Calculated properties

Compound  Space group  Case  Functional  Remark  Metastable E(-1/-2) - E$_{VBM}$ [eV]  Metastable E$_{CBM}$ - E(-1/-2) [eV]
hexagonal La2O3  P-3m1  Al on La's site next to a vacancy of La  DFT-HSE06  the host may rearrange around Al_La–v_La(-1); Al_La–v_La can rearrange into a lower defect  2.08  3.22